Simulation summary

## α-quartz germania (space group P3121, trigonal), Si_Ge-Y_Ge complex
PBE0 results
remark: Si_Ge–Y_Ge can rearrange into a lower defect; the host may rearrange around Si_Ge–Y_Ge(+1); the host may rearrange around Si_Ge–Y_Ge(+2)
transition level above valence band (+2/+1): 0.88 eV

## BeCdGe2P4 (space group I-4, tetragonal), Va_Cd defect
hybrid DFT (HSE06) results
remark: further charges may be stable
transition level above valence band (+2/+1): 0.24 eV
transition level below conduction band (+2/+1): 1.48 eV
transition level above valence band (+1/0): 0.54 eV
transition level below conduction band (+1/0): 1.18 eV
transition level above valence band (0/-2): 0.67 eV
transition level below conduction band (0/-2): 1.05 eV

## trilithium heptaphosphide (space group P212121, orthorhombic), Va_P defect, on the 4a site, fractional coordinates 0.03, 0.94, 0.57
DD-RSH-CAM results
remark: further charges may be stable
transition level above valence band (+3/+1): 0.06 eV
transition level below conduction band (+3/+1): 2.82 eV
transition level above valence band (+1/0): 1.41 eV
transition level below conduction band (+1/0): 1.47 eV
transition level above valence band (0/-1): 1.65 eV
transition level below conduction band (0/-1): 1.23 eV

## ZB indium(III) phosphide, Se_P defect
r2SCAN+rVV10 with HSE06 band edges results
remark: further charges may be stable
transition level above valence band (+1/0): 1.41 eV
transition level below conduction band (+1/0): 0.01 eV
observed: InP (F-43m): defect level below the conduction band = 7 meV (for Se, donor)

## Y6MoO12 (space group R-3, rhombohedral), Va_Y defect
r2SCAN with HSE06 band edges results
remark: further charges may be stable
transition level above valence band (+1/-2): 1.58 eV
transition level below conduction band (+1/-2): 2.07 eV
transition level above valence band (-2/-3): 1.69 eV
transition level below conduction band (-2/-3): 1.95 eV

## ordered Mg0.5Zn0.5Se (space group Pna21, orthorhombic), Se_Zn defect
hybrid DFT (HSE06) results
transition level above valence band (+2/+1): 0.34 eV
transition level below conduction band (+2/+1): 2.78 eV
transition level above valence band (+1/0): 0.72 eV
transition level below conduction band (+1/0): 2.40 eV
transition level above valence band (0/-2): 2.00 eV
transition level below conduction band (0/-2): 1.12 eV

## HfZrO4 (space group Pc), Mg on Hf's site next to interstitial H, an ordered alloy
PBE0 results
transition level above valence band (-1/-3): 4.82 eV

## Ga7AlAs8 (space group F-43m), Al vacancy
hybrid DFT (HSE06) results
transition level above valence band (-2/-3): 0.95 eV
transition level below conduction band (-2/-3): 0.51 eV

## ordered Cd0.75Zn0.25Te (space group P-43m, cubic), Te_Cd defect
r2SCAN+rVV10 with HSE06 band edges results
remark: further charges may be stable
transition level above valence band (+2/+1): 0.18 eV
transition level below conduction band (+2/+1): 1.53 eV
transition level above valence band (+1/0): 0.47 eV
transition level below conduction band (+1/0): 1.24 eV
transition level above valence band (0/-2): 1.35 eV
transition level below conduction band (0/-2): 0.36 eV

## wurtzite BeO (space group P63mc), vacancy of O next to a vacancy of O
PBE0 results
transition level above valence band (+2/+1): 4.38 eV
transition level above valence band (+1/0): 4.53 eV
transition level above valence band (0/-1): 8.19 eV
transition level above valence band (-1/-2): 8.34 eV

## vysotskite (palladium(II) sulfide) (space group P42/m, tetragonal), S_i defect
hybrid DFT (HSE06) results
transition level above valence band (+2/+1): 0.79 eV
transition level below conduction band (+2/+1): 0.07 eV
transition level above valence band (+1/0): 0.83 eV
transition level below conduction band (+1/0): 0.02 eV

## Ga4SnSb2Se (space group I-42m), B on Sn's site
hybrid DFT (HSE06) results
transition level above valence band (0/-1): 0.02 eV
transition level below conduction band (0/-1): 0.65 eV

## BaGe2As2 (space group P42mc, tetragonal), Se_As defect
DD-RSH-CAM results
transition level above valence band (+1/0): 0.63 eV
transition level below conduction band (+1/0): 0.01 eV

## lithium hydride (space group Fm-3m, cubic), Cr_Li defect
hybrid DFT (HSE06) results
transition level above valence band (+1/0): 2.81 eV
transition level below conduction band (+1/0): 1.16 eV

## KCdSb (space group P4/nmm, tetragonal), K_Cd defect
r2SCAN+rVV10 with HSE06 band edges results
transition level above valence band (0/-1): 0.03 eV
transition level below conduction band (0/-1): 0.34 eV

## MgScGaO4 (space group Imma, orthorhombic), Li_Mg defect
r2SCAN with HSE06 band edges results
remark: further charges may be stable
transition level above valence band (0/-1): 1.35 eV
transition level below conduction band (0/-1): 3.43 eV

## monoclinic hafnia (space group P21/c, monoclinic), N_O-S_O complex
hybrid DFT (HSE06) results
remark: N_O–S_O(+7) has rearranged away from the named sites; N_O–S_O(+7) may not be converged; N_O–S_O(+5) may not be converged; a level of N_O–S_O may be missing
transition level above valence band (+7/+5): 1.02 eV
transition level below conduction band (+7/+5): 4.67 eV

## Ca3Al2O6 (space group I4/mmm), Al on Ca's site, site 2a at 0 0 0
hybrid DFT (HSE06) results
transition level above valence band (+1/0): 3.77 eV
transition level below conduction band (+1/0): 0.44 eV

## AgGaSiS4 (space group I-4, tetragonal), Va_S defect
r2SCAN with HSE06 band edges results
transition level above valence band (+2/0): 0.88 eV
transition level below conduction band (+2/0): 2.68 eV
transition level above valence band (0/-1): 2.21 eV
transition level below conduction band (0/-1): 1.35 eV
transition level above valence band (-1/-2): 2.85 eV
transition level below conduction band (-1/-2): 0.71 eV

## BaPdTeO6 (space group P312, trigonal), Ba_Pd defect
r2SCAN with HSE06 band edges results
remark: further charges may be stable
transition level above valence band (-1/-2): 1.72 eV
transition level below conduction band (-1/-2): 1.60 eV

## delafossite copper gallium oxide, O_i defect
r2SCAN with HSE06 band edges results
transition level above valence band (+1/0): 0.78 eV
transition level below conduction band (+1/0): 1.67 eV
transition level above valence band (0/-1): 1.88 eV
transition level below conduction band (0/-1): 0.57 eV

## perovskite SrHfS3 (space group Pnma), S vacancy, site 4c at 0.48 0.25 0.59
DD-RSH-CAM results
remark: further charges may be stable
transition level above valence band (+2/+1): 2.57 eV
transition level below conduction band (+2/+1): 0.02 eV
transition level above valence band (+1/0): 2.59 eV
transition level below conduction band (+1/0): 0.00 eV

## tellurium trioxide (space group R-3c, rhombohedral), F_O defect
hybrid DFT (HSE06) results
remark: further charges may be stable
transition level above valence band (+1/0): 2.89 eV
transition level below conduction band (+1/0): 0.04 eV

## ordered Cd0.5Zn0.5Te (space group Cm, monoclinic), In_Cd defect, on the 2a site, fractional coordinates 0, 0, 0
DD-RSH-CAM results
remark: further charges may be stable
transition level above valence band (+1/-1): 2.00 eV
transition level below conduction band (+1/-1): 0.26 eV